First-principles data

formula  symmetry  case  theory  remark  result  experiment
BaSr8Au4  C2/m  -  DFT (r2SCAN)  -  μ_Ba 0.22 Bohr magnetons  -
MnAu6Zn5  No. 10  -  DFT (r2SCAN)  -  plasma frequency 6.64 eV; RMS Fermi velocity 9.94 ×10⁵ m/s; figure of merit ρ_0λ 11.7 ×10⁻¹⁶ Ω m²; lowest free-carrier plasma energy 6.05 eV; Drude plasma energy (maximum over directions) 7.45 eV; product of bulk resistivity and mean free path (ρ_0λ) along the optimal axis 9.65 ×10⁻¹⁶ Ω m²  -
LaTaO4  No. 61  -  DFT (r2SCAN)  -  hole eff. mass (a direction) 1.2 m_0; b-axis hole mass m_h,b 2.1 m_0; hole eff. mass (c direction) 3.3 m_0  -
γ-Bi2WO6  -  point defect C_O, site 4a at 0.23 0.27 0.85  hybrid DFT (HSE06)  -  transition level (+3/+4) above E_v 2.14 eV; transition level (+3/+4) below E_c 1.21 eV; transition level (−2/0) above E_v 2.69 eV; transition level (−2/0) below E_c 0.67 eV  -
Ba2Rh4InSn  P-3m1  -  DFT (r2SCAN)  -  K_0 70 GPa  -
Sc6FeSb2  No. 189  (21-30)-oriented surface  DFT (r2SCAN)  -  specific surface energy 1.11 J/m²  -
Bi3S4Cl  No. 12  -  r2SCAN shifted to the HSE06 gap + SOC  -  n(589 nm) at 44° from c 4.17; n_b(589 nm) 4.57; n(589 nm) at 22° from the a axis 4.70  -
Ba2IrNbO6  No. 225  -  DFT (r2SCAN)  -  electron DOS effective mass 3.8 m_0; conduction-band effective DOS at 300 K 1.8e+20 per cm³; energy separation between the two lowest conduction bands 0.00 eV; hole mass 1.9 m_0; hole DOS effective mass 11 m_0; VB effective density of states at 300 K 9.1e+20 per cm³  -
Cs2NaTlF6  No. 225  -  AFQMC on cohesion (with the RPA's size correction)  -  AFQMC cohesive energy 3.681 eV per atom; relative correlation contribution to the cohesive energy 34 %  -
BaBi2F11  No. 72  -  DFT (r2SCAN)  -  Ba-site V_zz -2.50 ×10²¹ V/m²; EFG asymmetry parameter η at the Ba site 0.98; absolute value of the nuclear quadrupole coupling constant of barium 14.3 MHz; highest pure quadrupole resonance frequency of barium 8.22 MHz; Bi-site V_zz 30.1 ×10²¹ V/m²; EFG asymmetry parameter η at the Bi site 0.10  -
PrNi4As2  No. 136  -  r2SCAN, harmonic  -  highest frequency in the r²SCAN phonon dispersion 255 cm-1; min. cell-doubling phonon freq. (r2SCAN, imaginary as negative) 63 cm-1; first phonon band gap edge ratio from r2SCAN (upper/lower, 1 when there is no gap) 1; C_V per unit volume at 298 K (r²SCAN, harmonic) 2.686 MJ/(m³·K)  -
SrMgSbF  No. 129  point defect F_Sb, in the growth that favours it most  r2SCAN with HSE06 band edges  -  energy of formation for net charge +1 with the electron chemical potential at the VBM 0.83 eV; energy of formation for net charge 0 with the electron chemical potential at the VBM 1.74 eV; energy of formation for net charge -1 with the electron chemical potential at the VBM 3.55 eV; energy of formation for net charge -2 with the electron chemical potential at the VBM 5.89 eV  -
Y2ScAg  No. 123  -  DFT (r2SCAN)  -  ΔE_f -0.11 eV per atom  -
BTe  R-3m  holes  r2SCAN + SOC  -  thermopower at 300 K for a doping level of 1e+18 cm⁻³ 415 uV/K; thermopower at 300 K for a doping level of 1e+19 cm⁻³ 227 uV/K; thermopower at 300 K for a doping level of 1e+20 cm⁻³ 102 uV/K; thermopower at 300 K for a doping level of 1e+21 cm⁻³ 22 uV/K  -
MgZn2S3  Cmc21  -  ensemble Monte Carlo (on r2SCAN's valleys corrected by HSE06)  -  average electron velocity over the first 50 nm at 100 kV/cm 1.793 10⁷ cm/s; drift velocity of electrons in an electric field of 100 kV/cm 1.79 10⁷ cm/s  -
K2MoOCl5  No. 107  -3% uniaxial strain along [100]  DFT-PBEsol  doubtful  electron effective mass m* 1.47 m_0  -
InGa7N8  No. 8  point defect H_i, in the growth that favours it most  r2SCAN with HSE06 band edges  -  defect formation energy with E_F halfway between the VBM and CBM 1.52 eV  -
AgInSe2  Pna21  -  DFT (r2SCAN)  -  r2SCAN gap without SOC 0.53 eV  AgInSe2 (chalcopyrite, I-42d): band gap = 1.23 eV
IrZnGa  No. 15  -  r2SCAN+rVV10  -  K_0 194 GPa  -
Pd3(AsO4)2  No. 2  at 600 K  DFT (r2SCAN)  -  median free path of the heat carriers 29 nm; thermal-conductivity-weighted median phonon group velocity 2.6 km s⁻¹; median relaxation time of heat-carrying phonons 9.2 ps  -
Cu4GaGe  No. 74  -  DFT (r2SCAN)  -  Cu 3d PDOS at E_F (states/eV/Cu atom) 0.069; Ga 4s PDOS at E_F (states/eV/Ga atom) 0.045; Ga 4p PDOS at E_F (states/eV/Ga atom) 0.26; Ge 4s PDOS at E_F (states/eV/Ge atom) 0.046; Ge 4p PDOS at E_F (states/eV/Ge atom) 0.29  -
AgAuTeSe3  P21/m  As on Se's site, site 2e at 0.4 0.25 0.35, in the growth that favours it most  r2SCAN+rVV10 with HSE06 band edges  -  energy of formation for net charge 0 with the electron chemical potential at the VBM 0.83 eV; energy of formation for net charge -1 with the electron chemical potential at the VBM 0.84 eV  -
InGeSe  No. 166  point defect Vac_Se, in the growth that favours it most  r2SCAN+rVV10 with HSE06 band edges  -  energy of formation for net charge +2 with the electron chemical potential at the VBM 1.95 eV; energy of formation for net charge +1 with the electron chemical potential at the VBM 1.67 eV; energy of formation for net charge 0 with the electron chemical potential at the VBM 1.29 eV; energy of formation for net charge -1 with the electron chemical potential at the VBM 2.02 eV; energy of formation for net charge -2 with the electron chemical potential at the VBM 3.03 eV  -
SrYAgTe2S  Cmcm  -  HSE06 + SOC  -  intrinsic thermopower at 900 K -12 uV/K  -